DFT results

When orthorhombic GeO$_{4}$Ti [Cmmm, No. 65] is calculated with GW (G0W0@PBE), the calculated smallest direct gap is 2.671 eV. When trigonal CaP$_{2}$Zn$_{2}$ [P-3m1, No. 164] (at a pressure of 5 GPa) is calculated with PBEsol, the calculated smallest direct gap is 1.148 eV. We ran PBE on CaGaSiH [P3m1] and found that its calculated smallest direct gap is 1.324 eV. We ran PBE0 on rhombohedral CdHgSeTe [R3m, No. 160] (lattice parameters set to HgZnSeTe values) and found that its calculated smallest direct gap is 1.063 eV. When unstrained CaS (NaCl structure, Fm-3m) is measured, the smallest direct gap is 5.34 eV (2 K, at X). When rocksalt CaS ((001) plane strained biaxially by -1.5%) is calculated with GLLB-SC, the calculated smallest direct gap is 5.181 eV. Measurements on F2Pb (Fm-3m) find a band gap of 5.0 eV (cubic). We ran r²SCAN on beta-F$_{2}$Pb and found that its calculated smallest direct gap is 5.072 eV. Experiment gives AlAs (zinc blende, F-43m) a smallest direct gap of 3.03 eV (300 K). We ran LDA on wurtzite AlAs [P6$_{3}$mc, No. 186] and found that its calculated smallest direct gap is 1.652 eV. We ran HSE06 on 2H-LiNbS2 [P63/mmc] and found that its calculated smallest direct gap is 2.242 eV. When tetragonal ordered Hf$_{0.75}$Ti$_{0.25}$O$_{2}$ [P-4m2, No. 115] (lattice parameters set to Hf$_{3}$ZrO$_{8}$ values) is calculated with GW (G0W0@PBE), the calculated smallest direct gap is 3.841 eV. We ran GW (G0W0@PBE) on AlBN2 [P-4m2] and found that its calculated smallest direct gap is 4.521 eV. When KLiTe [P4/nmm] is calculated with GW (G0W0@PBEsol), the calculated smallest direct gap is 3.822 eV. We ran PBE0 on orthorhombic RuSe$_{2}$ [Pnnm, No. 58] and found that its calculated smallest direct gap is 2.600 eV.